Simulation summary

| crystal | space group | case | functional | remark | result |
|---|---|---|---|---|---|
| Dy2S4Zn | #62 | H(i) center | r2SCAN with HSE06 band edges | further charges may be stable; 4f levels left out | ε(−/+) − E_v 1.99 eV; E_c − ε(−/+) 1.33 eV |
| melt-quenched amorphous La2Hf2O7 | - | Ru(Hf) center, site-to-site average | r2SCAN meta-GGA | the same calculation in HSE06 failed its lab check; a learned potential made the glass | ε(+/2+) − E_v 0.20 eV; ε(0/+) − E_v 1.61 eV; acceptor ionization energy (−/0) 2.22 eV; ε(2−/−) − E_v 2.65 eV |
| Mg2TeSe | I-42d | F on Te's site | DD-RSH-CAM | further charges may be stable | ε(−/+) − E_v 3.07 eV; E_c − ε(−/+) 0.94 eV |
| CuNbS3 | #62 | Cu(i) center | r2SCAN with HSE06 band edges | - | ε(0/+) − E_v 0.96 eV; donor ionization energy (0/+) 0.06 eV |
| NaP2RbZn2 | #164 | Zn(Na) center | DD-RSH-CAM | - | ε(0/+) − E_v 1.27 eV; donor ionization energy (0/+) 0.55 eV; acceptor ionization energy (−/0) 1.28 eV; E_c − ε(−/0) 0.54 eV |
| BeSiAsP | Cc | O on P's site | HSE06 hybrid DFT | - | ε(0/+) − E_v 1.15 eV; donor ionization energy (0/+) 0.56 eV; acceptor ionization energy (−/0) 1.23 eV; E_c − ε(−/0) 0.48 eV |
| Cu2S2SiTe2Zn | #5 | Li(Zn) center | HSE06 hybrid DFT | - | acceptor ionization energy (−/0) 0.08 eV; E_c − ε(−/0) 1.70 eV |
| Br2LaS2Sb | #14 | Br(S) center, at (0.16, 0.07, 0.81) on a 4e lattice site | HSE06 hybrid DFT | - | ε(0/+) − E_v 2.26 eV; donor ionization energy (0/+) 0.72 eV |
| AgF6GaMg | #163 | Ag(Mg) center | r2SCAN with HSE06 band edges | further charges may be stable | acceptor ionization energy (−/0) 1.66 eV; E_c − ε(−/0) 2.90 eV; ε(3−/−) − E_v 4.48 eV; E_c − ε(3−/−) 0.08 eV |
| Pb2ZrTiO6 | R3m | interstitial Mo | DD-RSH-CAM | further charges may be stable | ε(4+/6+) − E_v 1.57 eV; E_c − ε(4+/6+) 2.79 eV; ε(+/2+) − E_v 2.97 eV; E_c − ε(+/2+) 1.38 eV |
| diamond-cubic Ge | Fd-3m | interstitial H | r2SCAN meta-GGA | - | ε(−/+) − E_v 0.28 eV |
| GaN | - | Ca(Ga)–Ca(Ga) complex | r2SCAN meta-GGA | - | ε(2−/−) − E_v 0.77 eV |
| Al2Se2Te | #109 | Si(Al) center | r2SCAN+rVV10 with HSE06 band edges | further charges may be stable | ε(−/+) − E_v 1.93 eV; E_c − ε(−/+) 1.36 eV |
| C | #227 | Sn(C)–Mg(C) complex | r2SCAN meta-GGA | - | ε(+/2+) − E_v -0.25 eV; ε(0/+) − E_v 0.51 eV; acceptor ionization energy (−/0) 4.09 eV; ε(2−/−) − E_v 4.65 eV |
| moganite (O2Si) | - | Cu(i) center | r2SCAN with HSE06 band edges | - | ε(+/2+) − E_v 1.47 eV; E_c − ε(+/2+) 6.31 eV; ε(−/+) − E_v 6.21 eV |
| Cu2SSiTe3Zn | #8 | Va(Cu) center | r2SCAN with HSE06 band edges | - | acceptor ionization energy (−/0) 0.03 eV; E_c − ε(−/0) 1.07 eV |
| Sr2MgSb2 | Cmc21 | interstitial Sb | r2SCAN+rVV10 with HSE06 band edges | - | acceptor ionization energy (−/0) 0.69 eV; E_c − ε(−/0) 0.68 eV |
| bixbyite In2O3 | - | F(i)–Ga(In) complex | PBE0 | Ga_In–F_i(+2) can rearrange into a lower defect; Ga_In–F_i(+1) can rearrange into a lower defect; Ga_In–F_i(+1) is lower with its parts further apart; Ga_In–F_i can rearrange into a lower defect | ε(+/2+) − E_v 0.63 eV |
| SrSn(PO4)2 | C2/c | Sn on Sr's site | HSE06 hybrid DFT | further charges may be stable | ε(0/2+) − E_v 1.41 eV; E_c − ε(0/2+) 4.41 eV |
| FrO8ScSe2 | #147 | Fr(i) center | r2SCAN with HSE06 band edges | - | ε(−/+) − E_v 4.30 eV; E_c − ε(−/+) 1.92 eV |
| Ca2FN | #227 | Li(Ca) center | r2SCAN with HSE06 band edges | further charges may be stable | acceptor ionization energy (−/0) 0.89 eV; E_c − ε(−/0) 2.10 eV |
| BaClO2Sb | #63 | F(O) center | HSE06 hybrid DFT | further charges may be stable | ε(−/+) − E_v 2.82 eV; E_c − ε(−/+) 1.16 eV |
| melt-quenched amorphous Si4N2O5 | - | N(i) center, site-to-site average | r2SCAN meta-GGA | the same calculation in HSE06 failed its lab check in oxides; a learned potential made the glass | ε(0/+) − E_v 0.55 eV; acceptor ionization energy (−/0) 2.23 eV; ε(2−/−) − E_v 2.79 eV |
| sinoite (N2OSi2) | - | N(O) center | r2SCAN meta-GGA | - | ε(0/+) − E_v -0.16 eV; acceptor ionization energy (−/0) 1.49 eV |